DFT results

## Ruddlesden-Popper Sr3Fe2O6
r2SCAN+U results
E(trial's own order) − E(lowest order found, collinear or not): 0.0 meV per magnetic atom
frozen-geometry noncollinear (NCL) energy gain: 0.0 meV per magnetic atom
E(lowest collinear) − E(noncollinear): 0.0 meV per magnetic atom
E(lowest coplanar or collinear) − E(noncoplanar): 0.0 meV per magnetic atom
energy gain of the most stable spin configuration, collinear or otherwise, over ferromagnetic alignment: 203 meV per magnetic atom
magnetization allowing for noncollinear spins: 0.00 T